First-principles data

Ti5Co [P63/mmc], (10-10) surface, 4.7 Å film by PBEsol+DMFT => Sommerfeld coefficient 32.844 mJ/(mol K²)
Ti2FeAuCo2Al2 [P-4m2, #115] by PBEsol+DMFT (remark: not the ground state) => Sommerfeld coefficient 24.224 mJ/(mol K²)
D019 Fe3Ga [P6_3/mmc, #194], -0.8% biaxial strain parallel to (10-10) by PBEsol+DMFT => Sommerfeld coefficient 86.32 mJ/(mol K²)
HfNb2Pt [P4_2/mmc, #131] by PBEsol+DMFT => Sommerfeld coefficient 6.368 mJ/(mol K²)
Rb2FeIr3As4 [C222] by PBEsol+DMFT => Sommerfeld coefficient 5.11 mJ/(mol K²)
VO [P4/nmm, #129], shear strain of +1.5% between the [100] and [001] directions by PBEsol+DMFT => Sommerfeld coefficient 5.628 mJ/(mol K²)
Co3Al [Pm-3m] by PBEsol+DMFT => Sommerfeld coefficient 53.00 mJ/(mol K²)
TaV2Ge6 [C222, #21] by PBEsol+DMFT => Sommerfeld coefficient 18.351 mJ/(mol K²)
WRu4NiAl2 [R-3m, #166] by PBEsol+DMFT => Sommerfeld coefficient 16.088 mJ/(mol K²)
TiTaNiAl5 [P4/mmm, #123] by PBEsol+DMFT => Sommerfeld coefficient 33.080 mJ/(mol K²)
IrRhZnAl [F-43m], -1.6% biaxial strain in the (110) plane by PBEsol+DMFT => Sommerfeld coefficient 2.364 mJ/(mol K²)
CaCuO2 [P4/mmm, #123], +2% biaxial strain parallel to (100) by PBEsol+DMFT => Sommerfeld coefficient 3.872 mJ/(mol K²)
Rh4Ni5 [I4/mmm], (100) surface, 3.9 Å film by PBEsol+DMFT => Sommerfeld coefficient 108.45 mJ/(mol K²)
Ti2PS2 [C2/m, #12] by PBEsol+DMFT => Sommerfeld coefficient 6.935 mJ/(mol K²)
MgZrPdZn [F-43m, #216] by PBEsol+DMFT => Sommerfeld coefficient 4.280 mJ/(mol K²)
Ta2MoCN2 [Ama2, #40] by PBEsol+DMFT => Sommerfeld coefficient 2.166 mJ/(mol K²)